DFT results

Compound; Symmetry; Case; Functional; Remark; Result
amorphous Si61Sr39 oxide; -; -; r²SCAN+rVV10; "a learned potential made the glass; this method failed its lab check; its conductivities tend to be low"; "Allen-Feldman thermal conductivity at 300 K 0.607 W/(m K); thermal diffusivity at 300 K 0.318 mm²/s"
In7Te10; R32, #155; -; HSE06; -; "theoretical widest gap near the Fermi level 1.683 eV; theoretical gap between filled and empty levels 1.683 eV"
Y2Mg2Co; C2/c; -; r2SCAN; -; "field gradient Vzz (Co) -4.00 ×10²¹ V/m²; field gradient's asymmetry (Co) 0.69; quadrupole coupling size (Co) 40.6 MHz; highest NQR line (Co) 8.25 MHz"
Au3Pd4; R-3m, #166; gap: HSE06, wavelength: 365, period: 100, width: 30, height: 150; PBEsol, with independent particles; -; "film's refractive index n at 365 nm 1.45; film's extinction coefficient k at 365 nm 2.60"
Pd2Mo; Cmcm, #63; (1 0 0)-oriented surface, 16.4 Å film; r2SCAN; -; work function 5.0 eV
Cs3F2Cl; P-3m1, #164; (10-10)-oriented surface, 11.4 Å film; r²SCAN+rVV10; -; surface ionization energy 5.6 eV
SbInSe2; R3m, #160; on the lattice of AlInSe2; PBEsol; without LO-TO splitting; top optical phonon 186 cm-1
IrTi5; Cmmm, #65; (0 3 1)-oriented surface; r2SCAN; -; work function 3.4 eV
Ti2WGe2; P4/mbm; -; rev-vdW-DF2; -; density of states within about 0.2 eV of the Fermi level 0.408 states/eV per atom
MgBaSbF7; P21/c, #14; -; r2SCAN; -; "electron mass (at 13° from a) 1.9 m_e; electron mass (along b) 2.4 m_e; electron mass (at 13° from the normal to the ab plane) 2.5 m_e"
CeLiNaF6; P-31c, #163; -; r2SCAN; -; "hole mass (in the ab plane) 10 m_e; hole mass (along c) 12 m_e"
Ag2La; P6/mmm, #191; -; r2SCAN; -; "reflectance (450 nm) 49 %; reflectance (550 nm) 60 %; reflectance (633 nm) 65 %; reflectance (650 nm) 68 %"
Bi2FeInO6; R3; -; r²SCAN+U; -; bulk modulus 100 GPa
LiPuOTe; P4/nmm; -; r2SCAN; -; "nearest neighbours (Pu–O) 2.36 Å; nearest neighbours (Li–Te) 2.73 Å"
NpRh3K3S8; R-3m, #166; -; r2SCAN; -; "electron density of states mass 1.7 m_e; effective density of conduction states at 300 K 5.7e+19 per cm³; distance to the next conduction band of its spin 0.01 eV; hole mass 9.0 m_e; hole density of states mass 9.9 m_e; effective density of valence states at 300 K 7.8e+20 per cm³"
Cd3Ag2P10; R3m, #160; Ge-on-P substitution (Ge_{P}), site 3a at 0 0 0.53; r²SCAN with HSE06 band edges; -; "zero phonon line (electron capture at charge 0) 0.97 eV; relaxation energy (electron capture at charge 0) 0.17 eV; mean phonon energy (electron capture at charge 0) 35 meV; lower bound on the Huang Rhys factor (electron capture at charge 0) 4.7; classical barrier to nonradiative capture (electron capture at charge 0) 0.98 eV; emission peak if radiative (electron capture at charge 0) 0.80 eV"
PuSbTe; P4/nmm, #129; -; r²SCAN+rVV10; -; largest spin moment within a sphere 4.97 μB
Ca10Si3O12(SO4)3F2; P-6; -; r2SCAN; has imaginary modes; "most imaginary phonon frequency -27 cm-1; highest phonon frequency 1200 cm-1"
HfSc2Ag2S6; P-31m, #162; missing S atom (V_{S}), in the growth that favours it most; r²SCAN with HSE06 band edges; "further charges may be stable; The perfect crystal gains by a distortion that a defect or a carrier set off in another calculation, so it is probably unstable at 0 K, and these numbers are for the undistorted form"; "formation energy with Fermi level at valence band top (charge +2) 0.71 eV; formation energy with Fermi level at valence band top (charge +1) 2.06 eV; formation energy with Fermi level at valence band top (charge 0) 2.50 eV"
Er2BiS2; I4/mmm; -; r2SCAN; -; "density of states within about 0.2 eV of the Fermi level 1.922 states/eV per atom; spin polarisation near the Fermi level -96.21 %; largest spin moment on one atom 2.856 μB"
Ga2CaSiO6; C2/c, #15; -; r2SCAN; "has imaginary modes; without LO-TO splitting"; top optical phonon 1053 cm-1
FeV3Zr2; R-3m, #166; -; r2SCAN; -; "plasma frequency 3.47 eV; rms Fermi velocity 3.13 ×10⁵ m/s; resistivity times mean free path 14.2 ×10⁻¹⁶ Ω m²; lowest plasma frequency 3.38 eV; highest plasma frequency 3.64 eV; resistivity times mean free path along best axis 12.9 ×10⁻¹⁶ Ω m²"
Ag3GeO4; P-43n, #218; -; r2SCAN; -; "absorption of a small sphere in water (400 to 700 nm) 8.6 μm²/μm³; absorption of a small sphere in water (700 to 1350 nm) 4.7 μm²/μm³"
ordered inverse spinel magnesium orthotitanate; -; Nb-on-Ti substitution (Nb_{Ti}); r²SCAN with HSE06 band edges; -; "unpaired electrons (charge +1) 0.00; unpaired electrons (charge 0) 1"
a-Zr0.6Ta0.4O2.2 on Si; -; -; r2SCAN; "a learned potential made the glass; this method failed its lab check"; "insulator density 6.097 g/cm³; insulator's optical permittivity 4.300"
CoAgF4; P21/c, #14; -; r²SCAN+U; -; mean spins with what they induce (Co) 4 μB
LaMg2InSn; I4mm; -; r2SCAN; -; "electrons per atom (filled shells, La 5d) 2.2; band centre from the Fermi level (filled shells, La 5d) -1.89 eV; electrons per atom (filled shells, La 4f) 0.1; band centre from the Fermi level (filled shells, La 4f) -1.33 eV; electrons per atom (filled shells, In 5s) 1.3; band centre from the Fermi level (filled shells, In 5s) -6.02 eV"
AlScMgSe4; P4122, #91; -; r2SCAN; -; net moment 0.0 μB/atom
BiHgAs; R3m, #160; -; r²SCAN+rVV10; -; "reflectance (450 nm) 61 %; reflectance (550 nm) 56 %; reflectance (633 nm) 50 %; reflectance (650 nm) 50 %"
Te3SeO8; P-1, #2; Cl-on-O substitution (Cl_{O}), site 2i at 0.32 0.36 0.07; r²SCAN+rVV10 with HSE06 band edges; further charges may be stable; "zero phonon line (hole capture at charge 0) 2.21 eV; relaxation energy (hole capture at charge 0) 1.36 eV; mean phonon energy (hole capture at charge 0) 39 meV; emission peak if radiative (hole capture at charge 0) 0.85 eV; emission width at 300 K (hole capture at charge 0) 0.68 eV"
monoclinic gallium(III) oxide; -; C-Al pair (C_{O}–Al_{Ga}); HSE06; "Al_Ga–C_O(+2) has rearranged away from the named sites; the host may rearrange around Al_Ga–C_O(+2); the host may rearrange around C_O(+2)"; binding energy (positive if they attract) (Al_Ga(0) + C_O(+2) → Al_Ga–C_O(+2)) -0.16 eV
Sr2PdPt2; Immm; -; r2SCAN; -; "absorption of a small sphere in water (400 to 700 nm) 17 μm²/μm³; absorption of a small sphere in water (700 to 1350 nm) 6.5 μm²/μm³"